DFT results

According to r2SCAN, Li2CoGeS4 (Pc, monoclinic) (evaluated at temperature T = 300 K) has a lattice thermal conductivity of 9.7 W/(m K), an isotopically pure lattice thermal conductivity of 9.9 W/(m K), a lattice thermal conductivity in 100 nm grains of 4.9 W/(m K), a lattice thermal diffusivity of 5.4 mm²/s, an isochoric heat capacity of 1.82 MJ/(m³ K) and a heat capacity weighted anharmonic linewidth percent of frequency of 1.1.